Computed values

Holes in chalcopyrite AgGaSe2 (I-42d) was studied in HSE06 + spin-orbit coupling, where its highest power factor over relaxation time (with a coefficient of at least 100 microvolt per K, 300 K) equals 5.8 ×10¹⁰ W/(m K² s). Positive charge carriers (holes) in Ag2BaO4 (I4_1/a, no. 88) was studied in r²SCAN + spin-orbit coupling (remark: The undoped crystal's own electrons and holes change the coefficient by 10 μV/K or more up to 10¹⁹ per cm³ at 900 K, and the second set's often at heavier doping and lower temperature too. Those values hang on the gap, and on giving electrons and holes the same relaxation time. r2SCAN usually makes a gap too narrow; The holes are so heavy that they may hop rather than move in bands, which the calculation assumes), where its highest power factor over relaxation time (300 K) equals 17 ×10¹⁰ W/(m K² s), its highest power factor over relaxation time (600 K) equals 21 ×10¹⁰ W/(m K² s) and its highest power factor over relaxation time (900 K) equals 23 ×10¹⁰ W/(m K² s). Conduction-band electrons in CaHBr (P4/nmm, no. 129) was studied in HSE06 + spin-orbit coupling, where its highest power factor over relaxation time (300 K) equals 11 ×10¹⁰ W/(m K² s), its highest power factor over relaxation time (600 K) equals 29 ×10¹⁰ W/(m K² s) and its highest power factor over relaxation time (900 K) equals 51 ×10¹⁰ W/(m K² s). Positive charge carriers (holes) in LiNO3·3H2O (Cmcm, no. 63) was studied in HSE06 + spin-orbit coupling (remark: The holes are so heavy that they may hop rather than move in bands, which the calculation assumes), where its highest power factor over relaxation time (300 K) equals 5.5 ×10¹⁰ W/(m K² s), its highest power factor over relaxation time (600 K) equals 4.3 ×10¹⁰ W/(m K² s) and its highest power factor over relaxation time (900 K) equals 3.6 ×10¹⁰ W/(m K² s). Conduction-band electrons in ScY7O12 (C2/c, no. 15) was studied in r²SCAN + spin-orbit coupling, where its highest power factor over relaxation time (300 K) equals 3.1 ×10¹⁰ W/(m K² s), its highest power factor over relaxation time (600 K) equals 8.2 ×10¹⁰ W/(m K² s) and its highest power factor over relaxation time (900 K) equals 13 ×10¹⁰ W/(m K² s). Within r²SCAN + spin-orbit coupling, electrons in Sr2SiSe2S2 (P21/m) is found to have a highest power factor over relaxation time (300 K) of 5.4 ×10¹⁰ W/(m K² s), a highest power factor over relaxation time (600 K) of 18 ×10¹⁰ W/(m K² s) and a highest power factor over relaxation time (900 K) of 35 ×10¹⁰ W/(m K² s). Holes in SrTe3O8 (P42/m) was studied in r²SCAN + spin-orbit coupling, where its highest power factor over relaxation time (300 K) equals 18 ×10¹⁰ W/(m K² s), its highest power factor over relaxation time (600 K) equals 31 ×10¹⁰ W/(m K² s) and its highest power factor over relaxation time (900 K) equals 39 ×10¹⁰ W/(m K² s). Within r²SCAN + spin-orbit coupling, positive charge carriers (holes) in BiCa2BaAs (P4mm, no. 99) is found to have a highest power factor over relaxation time (300 K) of 7.4 ×10¹⁰ W/(m K² s), a highest power factor over relaxation time (600 K) of 15 ×10¹⁰ W/(m K² s) and a highest power factor over relaxation time (900 K) of 16 ×10¹⁰ W/(m K² s). Electrons in C6H12Cl2GeSe2 (Cmc21) was studied in r²SCAN + spin-orbit coupling, where its highest power factor over relaxation time (300 K) equals 12 ×10¹⁰ W/(m K² s), its highest power factor over relaxation time (600 K) equals 22 ×10¹⁰ W/(m K² s) and its highest power factor over relaxation time (900 K) equals 28 ×10¹⁰ W/(m K² s). Electrons in TiO2-II (Pbcn) was studied in HSE06 + spin-orbit coupling, where its highest power factor over relaxation time (300 K) equals 33 ×10¹⁰ W/(m K² s), its highest power factor over relaxation time (600 K) equals 51 ×10¹⁰ W/(m K² s) and its highest power factor over relaxation time (900 K) equals 56 ×10¹⁰ W/(m K² s). Conduction-band electrons in HoOCl (P4/nmm, no. 129) was studied in DFT-HSE06, where its highest power factor over relaxation time (with a coefficient of at least 100 microvolt per K, 300 K) equals 6.9 ×10¹⁰ W/(m K² s). Holes in CaAl4O7 (C2/c) was studied in HSE06 + spin-orbit coupling, where its highest power factor over relaxation time (300 K) equals 14 ×10¹⁰ W/(m K² s), its highest power factor over relaxation time (600 K) equals 19 ×10¹⁰ W/(m K² s) and its highest power factor over relaxation time (900 K) equals 22 ×10¹⁰ W/(m K² s). Conduction-band electrons in GeO2 (Ama2, no. 40) was studied in r²SCAN + spin-orbit coupling, where its highest power factor over relaxation time (300 K) equals 2.9 ×10¹⁰ W/(m K² s), its highest power factor over relaxation time (600 K) equals 8.0 ×10¹⁰ W/(m K² s) and its highest power factor over relaxation time (900 K) equals 15 ×10¹⁰ W/(m K² s). Within r²SCAN + spin-orbit coupling, positive charge carriers (holes) in Ba3Te2Se (Immm, no. 71) is found to have a highest power factor over relaxation time (with a coefficient of at least 100 microvolt per K, 300 K) of 7.3 ×10¹⁰ W/(m K² s). Positive charge carriers (holes) in Al2Mg2BaN4 (Cm, no. 8) was studied in HSE06 + spin-orbit coupling, where its highest power factor over relaxation time (with a coefficient of at least 100 microvolt per K, 300 K) equals 10 ×10¹⁰ W/(m K² s). Within HSE06 + spin-orbit coupling, conduction-band electrons in Mg2Si5N8 (Cc, no. 9) is found to have a highest power factor over relaxation time (300 K) of 2.7 ×10¹⁰ W/(m K² s), a highest power factor over relaxation time (600 K) of 7.3 ×10¹⁰ W/(m K² s) and a highest power factor over relaxation time (900 K) of 13 ×10¹⁰ W/(m K² s). Within r²SCAN + spin-orbit coupling, holes in In7GeIrO8 (F-43m) (remark: The undoped crystal's own electrons and holes change the coefficient by 10 μV/K or more up to 10¹⁸ per cm³ at 600 K and up to 10²⁰ at 900 K, and the second set's often at heavier doping and lower temperature too. Those values, of which some even have their sign reversed, hang on the gap, and on giving electrons and holes the same relaxation time. r2SCAN usually makes a gap too narrow. HSE06 gives these bands a gap of 1.29 eV; The holes are so heavy that they may hop rather than move in bands, which the calculation assumes) is found to have a highest power factor over relaxation time (300 K) of 14 ×10¹⁰ W/(m K² s), a highest power factor over relaxation time (600 K) of 14 ×10¹⁰ W/(m K² s) and a highest power factor over relaxation time (900 K) of 13 ×10¹⁰ W/(m K² s). Electrons in GaVO4 (Cmcm) was studied in r²SCAN + spin-orbit coupling, where its highest power factor over relaxation time (300 K) equals 27 ×10¹⁰ W/(m K² s), its highest power factor over relaxation time (600 K) equals 32 ×10¹⁰ W/(m K² s) and its highest power factor over relaxation time (900 K) equals 29 ×10¹⁰ W/(m K² s). Within HSE06 + spin-orbit coupling, positive charge carriers (holes) in β-Si3N4 is found to have a highest power factor over relaxation time (300 K) of 8.3 ×10¹⁰ W/(m K² s), a highest power factor over relaxation time (600 K) of 21 ×10¹⁰ W/(m K² s) and a highest power factor over relaxation time (900 K) of 37 ×10¹⁰ W/(m K² s). Conduction-band electrons in KBPO4F (Cc, no. 9) was studied in r²SCAN + spin-orbit coupling, where its highest power factor over relaxation time (300 K) equals 3.1 ×10¹⁰ W/(m K² s), its highest power factor over relaxation time (600 K) equals 8.8 ×10¹⁰ W/(m K² s) and its highest power factor over relaxation time (900 K) equals 16 ×10¹⁰ W/(m K² s). Holes in Ca2Ta2O7 (Fd-3m) was studied in HSE06 + spin-orbit coupling, where its highest power factor over relaxation time (300 K) equals 15 ×10¹⁰ W/(m K² s), its highest power factor over relaxation time (600 K) equals 24 ×10¹⁰ W/(m K² s) and its highest power factor over relaxation time (900 K) equals 25 ×10¹⁰ W/(m K² s). Within r²SCAN + spin-orbit coupling, positive charge carriers (holes) in Nb2Ba4O9 (P-3m1, no. 164) is found to have a highest power factor over relaxation time (300 K) of 16 ×10¹⁰ W/(m K² s), a highest power factor over relaxation time (600 K) of 28 ×10¹⁰ W/(m K² s) and a highest power factor over relaxation time (900 K) of 33 ×10¹⁰ W/(m K² s). Within r²SCAN + spin-orbit coupling, positive charge carriers (holes) in NbInSrBaO6 (F-43m, no. 216) is found to have a highest power factor over relaxation time (300 K) of 35 ×10¹⁰ W/(m K² s), a highest power factor over relaxation time (600 K) of 63 ×10¹⁰ W/(m K² s) and a highest power factor over relaxation time (900 K) of 77 ×10¹⁰ W/(m K² s). Within HSE06 + spin-orbit coupling, positive charge carriers (holes) in GaAl2P3O12 (C2, no. 5) (remark: The holes are so heavy that they may hop rather than move in bands, which the calculation assumes) is found to have a highest power factor over relaxation time (300 K) of 9.1 ×10¹⁰ W/(m K² s).